Simulation summary

Calculations on rhombohedral Cu2 Ga1 Sr1 (R-3m) with PET-MAD-S 1.6 (machine-learned potential) yield a unit cell volume (hexagonal axes, 12 atoms) of 248.3 Å³.
Calculations on monoclinic Co1 Ni3 Pt2 (Cm) with DFT (PBEsol) yield a unit cell volume of 146.2 Å³ and a number of atoms in the cell of 12.
Calculations on trigonal As1 Ga3 In1 Sb3 (P3m1) with DFT (PBEsol) yield a volume of the conventional unit cell of 228.4 Å³ and a number of formula units Z of 1.
With DFT (PBEsol), we obtain for monoclinic O8 S1 Se1 Te2 (Cm) a unit cell volume (Z = 2) of 364.4 Å³.
Calculations on tetragonal Au1 H5 K2 (I4mm) with r2SCAN meta-GGA yield a unit cell volume (16 atoms) of 275.4 Å³.
With r2SCAN meta-GGA, we obtain for tetragonal Ag2 P4 Rb1 (I4/mmm) a unit-cell volume of 317.4 Å³ and a number of formula units Z of 2.
Calculations on YAlN2 (P-6m2) with r2SCAN meta-GGA yield a unit-cell volume (Z = 1) of 55.72 Å³.
With r2SCAN meta-GGA, we obtain for orthorhombic Pd1 Yb1 (Pnma) a unit cell volume (Z = 4) of 176.5 Å³.
Calculations on hexagonal Cs1 Nd1 S2 (P6<sub>3</sub>/mmc) with HSE06 hybrid DFT yield a volume of the conventional unit cell (Z = 2) of 249.2 Å³.
With MACE-MPA-0 (machine-learned potential), we obtain for HfWO4 (P21) a unit cell volume of 141.2 Å³, a number of formula units Z of 2 and a volume per atom of 11.77 Å³.
Calculations on rhombohedral Ga6 O1 (R-3m) with DFT (PBEsol) yield a unit cell volume (hexagonal axes, Z = 6) of 857.1 Å³.
With SevenNet-l3i5 (machine-learned potential), we obtain for cubic Co1 Ga1 Mn1 Rh1 (F-43m) a unit cell volume (16 atoms) of 207.9 Å³.
Calculations on CsBr2Cl (P4/mmm) with r²SCAN+rVV10 yield a volume of the conventional unit cell (4 atoms) of 184.4 Å³.
With N12, we obtain for PbSe2 (I4/mcm) a unit cell volume of 319.7 Å³ and a number of atoms in the cell of 12.
With PBE+D3(BJ), we obtain for rhombohedral In2 Se1 Te1 (R3m) a cell volume V (hexagonal axes) of 771.2 Å³ and a number of formula units Z of 6.
Calculations on Al2CS (R3m) with DFT (PBE) yield a volume of the unit cell (hexagonal axes, 12 atoms) of 189.3 Å³.
With HSE06+D3(BJ), we obtain for sudovikovite (platinum diselenide) (remark: doubtful: it relaxed to a cell whose proportions differ from the given one's by over 8%) a cell volume V of 57.23 Å³ and a number of formula units Z of 1.
With MACE-MPA-0 (machine-learned potential), we obtain for tetragonal Cu3 Ir1 Nb4 (P4/mmm) a cell volume V of 122.6 Å³, a number of formula units Z of 1 and a volume per atom of 15.32 Å³.
Calculations on orthorhombic Pb3 Si2 Sn5 (Imm2) with DFT (PBEsol) yield a unit cell volume of 665.4 Å³ and a number of formula units Z of 2.
With r2SCAN meta-GGA, we obtain for trigonal Ge1 O6 Sr1 Te1 (P312) a unit-cell volume (9 atoms) of 121.4 Å³ and a volume per atom of 13.49 Å³.
With r2SCAN meta-GGA, we obtain for tetragonal silver lanthanum molybdate (LaAgMo<sub>2</sub>O<sub>8</sub>) (I-4) a cell volume V of 333.7 Å³ and a number of formula units Z of 2.
Calculations on tetragonal Cu3 Ti1 Zr2 (P4/mmm) with r2SCAN meta-GGA yield a unit-cell volume (6 atoms) of 98.08 Å³.
Calculations on In3PAs2 (I-4m2) with DFT (PBEsol) yield a unit cell volume (Z = 2) of 327.3 Å³ and a volume per atom of 27.27 Å³.
Calculations on chalcopyrite copper gallium sulfide (I-42d) with DFT (PBE) yield a unit cell volume (16 atoms) of 307.0 Å³.